When Ba₂CrNbO₆ in P6₃/mmc (at 600 K) is calculated with r2SCAN+U, the lattice thermal conductivity (a) is 2.8 W/(m K), the lattice thermal conductivity (b) is 2.8 W/(m K) and the lattice thermal conductivity (c) is 2.7 W/(m K).

We ran r²SCAN on Ca₄HoO(BO₃)₃ in Cm (at 300 K) and found that its lattice thermal conductivity (a) is 1.5 W/(m K).

We ran r²SCAN on Sr₂Bi₂O₅ in Pnma (at 600 K) and found that its lattice thermal conductivity is 1.6 W/(m K), its isotopically pure lattice thermal conductivity is 1.6 W/(m K), its lattice thermal conductivity in 100 nm grains is 1.3 W/(m K), its lattice thermal diffusivity is 0.76 mm²/s, its isochoric heat capacity is 2.09 MJ/(m³ K) and its heat capacity weighted anharmonic linewidth percent of frequency is 6.8.

We ran r2SCAN+rVV10 on Sr₃In₂As₄ in Pnnm (at 600 K) and found that its lattice thermal conductivity is 1.1 W/(m K), its isotopically pure lattice thermal conductivity is 1.1 W/(m K), its lattice thermal conductivity in 100 nm grains is 0.91 W/(m K), its lattice thermal diffusivity is 0.77 mm²/s, its isochoric heat capacity is 1.44 MJ/(m³ K) and its heat capacity weighted anharmonic linewidth percent of frequency is 3.4.

When BaAu₂GeS₄ in I222 (at 600 K) is calculated with r2SCAN+rVV10, the lattice thermal conductivity is 0.72 W/(m K), the isotopically pure lattice thermal conductivity is 0.72 W/(m K), the lattice thermal conductivity in 100 nm grains is 0.62 W/(m K), the lattice thermal diffusivity is 0.44 mm²/s, the isochoric heat capacity is 1.64 MJ/(m³ K) and the heat capacity weighted anharmonic linewidth percent of frequency is 7.7.

When Na₂PdO₃ in C2/m (at 300 K) is calculated with r²SCAN, the lattice thermal conductivity (a) is 15 W/(m K), the lattice thermal conductivity (b) is 12 W/(m K) and the lattice thermal conductivity (c) is 7.5 W/(m K).

We ran r²SCAN on orthorhombic lithium selenogallate (at 600 K) and found that its lattice thermal conductivity is 3.4 W/(m K), its isotopically pure lattice thermal conductivity is 3.4 W/(m K), its lattice thermal conductivity in 100 nm grains is 2.1 W/(m K), its lattice thermal diffusivity is 2.0 mm²/s, its isochoric heat capacity is 1.72 MJ/(m³ K) and its heat capacity weighted anharmonic linewidth percent of frequency is 3.3.

When Ca3IrN3 in Cmcm (at 300 K) is calculated with r²SCAN, the lattice thermal conductivity (a) is 5.1 W/(m K), the lattice thermal conductivity (b) is 5.2 W/(m K) and the lattice thermal conductivity (c) is 7.3 W/(m K).

When BaY₂GeN₄ in Cmcm (at 300 K) is calculated with r²SCAN, the lattice thermal conductivity (a) is 9.3 W/(m K), the lattice thermal conductivity (b) is 6.4 W/(m K) and the lattice thermal conductivity (c) is 6.9 W/(m K).

When pyrite-type SiN₂ (at 300 K) is calculated with r²SCAN, the lattice thermal conductivity is 220 W/(m K), the isotopically pure lattice thermal conductivity is 230 W/(m K), the lattice thermal conductivity in 100 nm grains is 79 W/(m K), the lattice thermal diffusivity is 81 mm²/s, the isochoric heat capacity is 2.68 MJ/(m³ K) and the heat capacity weighted anharmonic linewidth percent of frequency is 0.14.

We ran r2SCAN+U on huntite-type neodymium iron borate (at 600 K) and found that its lattice thermal conductivity is 2.1 W/(m K), its isotopically pure lattice thermal conductivity is 2.1 W/(m K), its lattice thermal conductivity in 100 nm grains is 2.0 W/(m K), its lattice thermal diffusivity is 0.60 mm²/s, its isochoric heat capacity is 3.45 MJ/(m³ K) and its heat capacity weighted anharmonic linewidth percent of frequency is 5.2.

When MnInCrS₄ in Imma (at 300 K) is calculated with r²SCAN, the lattice thermal conductivity is 8.7 W/(m K), the isotopically pure lattice thermal conductivity is 8.8 W/(m K), the lattice thermal conductivity in 100 nm grains is 3.9 W/(m K), the lattice thermal diffusivity is 4.7 mm²/s, the isochoric heat capacity is 1.85 MJ/(m³ K) and the heat capacity weighted anharmonic linewidth percent of frequency is 1.2.